Simulation summary

With HSE06, we obtain for V5Rh6Ni (space group Immm) a unit-cell volume of 311.7 Å³ and a number of atoms in the cell of 24.
With SG4, we obtain for CaN6 (space group Fddd) a unit-cell volume of 735.1 Å³, a number of atoms in the cell of 56 and a volume per atom of 13.13 Å³.
Calculations on NbW3Se8 (space group Pmm2) with PBE+D3(BJ) yield a unit-cell volume (12 atoms) of 241.2 Å³ and a volume per atom of 20.10 Å³.
With r2SCAN, we obtain for Co5Ru3Al2 (space group P4/mmm) a unit-cell volume of 122.6 Å³, a number of formula units Z of 1 and a volume per atom of 12.26 Å³.
With HSE06, we obtain for VC (space group P-6m2) a unit-cell volume (Z = 1) of 18.14 Å³.
With PBE, we obtain for PbTaCSn (space group Pmm2) a unit-cell volume of 97.32 Å³ and a number of atoms in the cell of 4.
With HSE06, we obtain for CsBiMgF6 (space group F-43m) a unit-cell volume of 645.8 Å³, a number of formula units Z of 4 and a volume per atom of 17.94 Å³.
Calculations on Cr7(PO4)6 (space group P-1) with r²SCAN+U yield a unit-cell volume (37 atoms) of 404.8 Å³ and a volume per atom of 10.94 Å³.
With HSE06, we obtain for CdHg3SSeTe2 (space group Cm) a unit-cell volume of 499.3 Å³ and a number of atoms in the cell of 16.
Calculations on Mg2ScSn3 (space group Cmmm) with PET-OMat-S (machine-learned potential) yield a unit-cell volume of 280.0 Å³ and a number of atoms in the cell of 12.
Calculations on La3Rh2CuIn3 (space group P-62m) with PBEsol yield a unit-cell volume of 200.9 Å³ and a number of formula units Z of 1.
With HISS, we obtain for CoRuPd4Al6 (space group I4/mmm) (remark: doubtful: the cells may be in different spin or electronic states, so their differences needn't come from the stated change) a unit-cell volume (Z = 2) of 322.8 Å³.
With PBE, we obtain for CaTi2B6 (space group P6/mmm) a unit-cell volume (Z = 1) of 86.58 Å³.
With PBE, we obtain for spinel MgAl2S4 a unit-cell volume (56 atoms) of 1089 Å³.
With r2SCAN, we obtain for Li2CaLuMgAlN4 (space group P21/m) a unit-cell volume of 229.4 Å³ and a number of atoms in the cell of 20.
Calculations on FeSi (space group Pm-3m) with LAK yield a unit-cell volume (Z = 1) of 20.67 Å³.
Calculations on Sc3Cd2AgSn3 (space group Amm2) with PBE yield a unit-cell volume (18 atoms) of 417.6 Å³.
With r2SCAN, we obtain for WS3 (space group P6/mmm) a unit-cell volume (Z = 3) of 331.2 Å³.
With PBEsol, we obtain for NiZnF4 (space group I-4) a unit-cell volume of 207.1 Å³ and a number of formula units Z of 2.
With r2SCAN, we obtain for Cr5Ta3N4 (space group P4mm) a unit-cell volume (Z = 1) of 131.5 Å³.
Calculations on Cs3Tl2I7 (space group I4/mmm) with r2SCAN yield a unit-cell volume of 1208 Å³, a number of atoms in the cell of 24 and a volume per atom of 50.35 Å³.
Calculations on CoNiCuAl3 (space group Pm) with MACE-MPA-0 (machine-learned potential) yield a unit-cell volume of 146.1 Å³, a number of formula units Z of 2 and a volume per atom of 12.17 Å³.
With PET-OMAD-S (machine-learned potential), we obtain for Co4GeSi3 (space group R3) a unit-cell volume (hexagonal axes, 24 atoms) of 260.9 Å³.
Calculations on Ca3CoRhO6 (space group C2/c) with r²SCAN+U yield a unit-cell volume (Z = 4) of 522.3 Å³ and a volume per atom of 11.87 Å³.
Calculations on MoHgInF6 (space group P312) with LDA (remark: doubtful: it relaxed to a cell whose proportions differ from the given one's by over 8%) yield a unit-cell volume of 160.3 Å³, a number of formula units Z of 1 and a volume per atom of 17.81 Å³.
Calculations on KBa2PO (space group P4/mmm) with r2SCAN yield a unit-cell volume (Z = 1) of 140.2 Å³.
Calculations on YIn2Se4 (space group R-3m) with rev-vdW-DF2 yield a unit-cell volume (hexagonal axes, Z = 3) of 621.2 Å³.
With PBE+D3, we obtain for AsI3 (space group R-3) a unit-cell volume (hexagonal axes, Z = 6) of 915.7 Å³ and a volume per atom of 38.15 Å³.
With LDA, we obtain for RbHCl2 (space group I4/mcm) a unit-cell volume (16 atoms) of 379.9 Å³.
With r²SCAN+D3(BJ), we obtain for simple cubic Sb a unit-cell volume (1 atom) of 28.67 Å³.
Calculations on CdZnAl2In2O8 (space group Cm) with optPBE-vdW yield a unit-cell volume of 341.2 Å³, a number of formula units Z of 2 and a volume per atom of 12.19 Å³.
Calculations on ThOSe (space group P4/nmm) with optB86b-vdW yield a unit-cell volume of 114.2 Å³ and a number of formula units Z of 2.